First-principles data

Rh₂Sn/diamond(100) Schottky junction / r²SCAN with HSE06 band edges (remark: this method failed its lab check) / electron barrier height 4.41 eV / hole barrier height 0.89 eV